Computed values

When C8H11N3O4 (P21) is calculated with r²SCAN+rVV10, the electrons per atom (filled shells, C 2p) is 2.5, the band centre from the valence band top (filled shells, C 2p) is -6.07 eV, the electrons per atom (filled shells, H 1s) is 0.6, the band centre from the valence band top (filled shells, H 1s) is -7.30 eV, the electrons per atom (filled shells, O 2p) is 4.7 and the band centre from the valence band top (filled shells, O 2p) is -4.35 eV. We ran r²SCAN+U on the bismuth molybdenum oxide Bi3MoO7 (C2) and found that its electrons per atom (filled shells, O 2p) is 4.9 and its band centre from the valence band top (filled shells, O 2p) is -3.62 eV. We ran r²SCAN+D3(BJ)-ATM on a Te_I center (next to 1 Ca and 2 Sr) in ordered Sr0.5Ca0.5I2 (P2/m) (substituted fraction x = 1/16) and found that its net spin moment of the cell is 1 μB and its largest spin moment on one atom is 0.614 μB. When the silver cadmium indium oxide AgCd2InO4 (I-42m) is calculated with SevenNet-0+D3(BJ) (machine-learned potential), the lowest optical phonon at the zone centre (negative if imaginary) is 42.93 cm⁻¹. When Co2Sb2O5 (C2/c) is calculated with r²SCAN+U+rVV10, the net moment is 0.0 μB per atom. We ran r2SCAN on intermetallic Ta6NbRu5 (Immm) and found that its unscreened plasma energy of free electrons is 3.81 eV, its least unscreened plasma energy over polarisations is 3.25 eV, its lowest plasmon is 16.17 eV, its sunlight absorbed by an opaque piece is 40 %, its daylight through a 10 nm film is 15 % and its width of hyperbolic range is 0.00 eV. When Ni on Li's site in Rb5LiO2Te (P4/mmm) is calculated with r²SCAN+rVV10 with HSE06 band edges (remark: further charges may be stable; Its formation energy is below zero at every Fermi level, so either the crystal takes up this defect in bulk, or a competing phase that would limit it isn't listed), the zero phonon line (hole capture at charge 0) is 1.35 eV, the relaxation energy (hole capture at charge 0) is 0.53 eV, the mean phonon energy (hole capture at charge 0) is 57 meV, the lower bound on the Huang Rhys factor (hole capture at charge 0) is 9.3, the classical barrier to nonradiative capture (hole capture at charge 0) is 0.32 eV and the emission peak if radiative (hole capture at charge 0) is 0.82 eV. We ran r2SCAN on Cu substituting for Mo (12-fold site) in Mo3B2 (P4/mbm) (1 in 18) and found that its density of states within about 0.4 eV of the Fermi level is 0.454 states/eV per atom. When a neutral N vacancy in CrN (P-6m2) (N-rich) is calculated with r2SCAN, the unrelaxed formation energy is 1.58 eV and the change of net moment is 0.1 μB. We ran PBEsol on LiSrP (P63/mmc) (on the lattice of LiSrAs) and found that its onset of strong absorption (10 per μm) is 2.153 eV, its reflectance at 589 nm is 36.71 %, its refractive index at 589 nm is 4.038, its extinction coefficient at 589 nm is 0.374, its refractive index at 193 nm is 1.073 and its extinction coefficient at 193 nm is 1.830. When Si on Ga's site in chalcopyrite AgGaSe2 (I-42d) (in the growth that favours it most) is calculated with r²SCAN+rVV10 with HSE06 band edges, the formation energy with Fermi level at valence band top (charge +1) is -0.28 eV, the formation energy with Fermi level at valence band top (charge 0) is 1.15 eV and the formation energy with Fermi level at valence band top (charge -1) is 3.13 eV. We ran r2SCAN on K2CeNpN4 (P2/m) and found that its energy above hull is 0.0 meV/atom, its cohesive energy is 4.73 eV/atom, its density is 6.14 g/cm³ and its formation energy with spin-orbit coupling is -1.107 eV/atom. When CaHClF2 (P21/m) is calculated with r2SCAN, the energy of formation is -2.8 eV per atom. We ran r2SCAN on intermetallic Ba2PdAu3Ga4 (P-4m2) (remark: metallic, and in good metals electrons carry most of the heat) and found that its bulk over shear modulus is 3.58, its longitudinal sound speed is 3.21 km/s, its transverse sound speed is 1.45 km/s, its mean sound speed is 1.63 km/s, its Debye temperature is 172 K and its minimum lattice thermal conductivity is 0.43 W/(m K). We ran r²SCAN+rVV10 on Y4MnSe7 (Cm) and found that its energy of formation is -2.0 eV per atom. We ran r2SCAN on intermetallic YMg2Cu4 (I4/mmm) and found that its reflectance (450 nm) is 58 %, its reflectance (550 nm) is 56 %, its reflectance (633 nm) is 71 % and its reflectance (650 nm) is 73 %.